Computed values

With r²SCAN+U, we obtain for CaLaCrTiO6 (space group Pc) a magnetic moment of 0.00 μB/formula unit.

Calculations on Ba2OTe (space group #129) with r²SCAN yield a magnetic moment of 0.00 μB per formula unit.

With PBEsol, we obtain for Fe5CoNi (space group #160) (remark: doubtful: the cells may be in different spin or electronic states, so their differences needn't come from the stated change; another spin order may be lower) a magnetic moment of 2.29 μB per formula unit.

Calculations on NpFe (space group #227) with r²SCAN yield a net magnetic moment of 1.0 μB per formula unit.

With r²SCAN, we obtain for Co3Rh4Pt (space group #123) a total spin moment of 9.5 μB per formula unit.

With r²SCAN+rVV10, we obtain for PbAlI5 (space group I-4) a total magnetic moment of 0.00 μB per formula unit.

Calculations on CaFe10Si2 (space group #129) with PBE (remark: another spin order may be lower) yield a magnetic moment of 21.57 μB per formula unit.

Calculations on HgW2S4 (space group #155) with r²SCAN+rVV10 yield a total spin moment per formula unit of 0.00 μB.

With r²SCAN, we obtain for Sc3Co2In3 (space group #71) a total spin moment of 0.00 μB per formula unit.

With r²SCAN, we obtain for CrAl (space group Pm-3m) a magnetic moment of 0.00 μB per formula unit.

Calculations on copper cobaltite spinel with PBE yield a total magnetic moment of 0.99 μB per formula unit.

Calculations on Ca2MnVO6 (space group #139) with PBE+U yield a magnetic moment of 0.00 μB per formula unit.

Calculations on GdAgOS (space group #129) with PBEsol+U+SOC (remark: another spin order may be lower) yield a magnetic moment of 6.96 μB per formula unit.

Calculations on Fe8Co2Ge (space group #12) with r²SCAN yield a total spin moment per formula unit of 24.94 μB.

Calculations on Nb6MnSn (space group #200) with r²SCAN yield a magnetic moment of 1.10 μB per formula unit.

Calculations on Sc6IrO12 (space group #148) with mBEEF (remark: other calculations of this phase find no net moment) yield a magnetic moment of 3.00 μB per formula unit.

With PBEsol, we obtain for ErRu2GeC (space group #63) (remark: another spin order may be lower) a magnetic moment per formula unit of 2.68 μB.

Calculations on Li4Mn3Si2 (space group #6) with PBEsol (remark: the magnetic order is undecided) yield a magnetic moment of 0.00 μB per formula unit.

With PBE, we obtain for CsLiIr4B4 (space group #123) a total magnetic moment of 0.00 μB per formula unit.

Calculations on Fe4CoAl2 (space group #166) with r²SCAN yield a net magnetic moment per formula unit of 9.95 μB.

Calculations on Zr2FeRh (space group #65) with r²SCAN (remark: another spin order may be lower) yield a total spin moment of 0.82 μB/formula unit.

Calculations on Gd3Ni3Bi4 (space group #220) with r²SCAN (remark: the magnetic order is undecided) yield a total magnetic moment per formula unit of 7.08 μB.

Calculations on LiLuSn (space group #216) with r²SCAN yield a magnetic moment of 0.00 μB per formula unit.

With r²SCAN, we obtain for Na3NiHfV3O12 (space group Ia-3) (remark: the magnetic order is undecided) a magnetic moment per formula unit of 2.0 μB.

With HSE06, we obtain for calcium strontium orthosilicate (space group #14) a total spin moment of 0.00 μB/formula unit.

With PBEsol, we obtain for La3Y3FePb2 (space group #189) a magnetic moment of 0.00 μB/formula unit.

Calculations on K3Au3BiSb (space group #160) with r²SCAN+rVV10 yield a total spin moment of 0.00 μB per formula unit.

Calculations on K2SnAs2O6 (space group #166) with HSE06 yield a total spin moment per formula unit of 0.00 μB.

With r²SCAN+U, we obtain for CaCu4Mn2O8 (space group #139) a net moment per formula unit of 4.00 μB.

Calculations on InSnSe3 (space group #148) with r²SCAN+rVV10 yield a total spin moment of 0.00 μB per formula unit.

Calculations on HoNiGe3 (space group Cmmm) with r²SCAN (remark: 4f moments left out) yield a net moment of 0.00 μB per formula unit.

Calculations on TmMgSn (space group I4/mmm) with r²SCAN (remark: 4f moments left out) yield a total spin moment of 0.00 μB per formula unit.